Calculated properties

tetragonal MoRhPt2Al4 in P4mm, #99 / HSE06 / cell volume V (8 atoms) 113.2 Å³
monoclinic CdNiCl4 in C2/m, #12 / rVV10 / cell volume V (Z = 2) 270.3 Å³
NbBrCl3 in C2/m / r2SCAN+rVV10 / cell volume V (20 atoms) 513.0 Å³
Pb3IrO7 in Cmcm / r2SCAN / cell volume V (Z = 4) 595.3 Å³
monoclinic TlMn3O6 in C2/m, #12 / r2SCAN+rVV10 / cell volume V (Z = 2) 280.6 Å³ / volume per atom 14.03 Å³
hexagonal SbB5N6 in P-6m2, #187 / PBE+D3(BJ) / cell volume V 141.2 Å³ / number of formula units Z 1 / volume per atom 11.77 Å³
cubic Hg3Te2Cl2 in I213, #199 / r2SCAN / cell volume V 847.0 Å³ / number of formula units Z 4
monoclinic InBiSb2S3Te3 in Pm, #6 / PET-MAD-S 1.6+D3(BJ) (machine-learned potential) / cell volume V (10 atoms) 286.2 Å³
trigonal BaZrAs2O8 in P-3, #147 / PBEsol / cell volume V 188.6 Å³ / number of formula units Z 1
tetragonal Bi2YAlO6 in P4/mmm, #123 / MACE-MPA-0 (machine-learned potential) / cell volume V (10 atoms) 138.0 Å³
Ruddlesden-Popper Ba2PbO4 in I4/mmm, #139 / r2SCAN / cell volume V (14 atoms) 249.1 Å³ / volume per atom 17.80 Å³
hexagonal BaAgAs in P-6m2, #187 / r2SCAN+rVV10 / cell volume V 82.32 Å³ / number of formula units Z 1 / volume per atom 27.44 Å³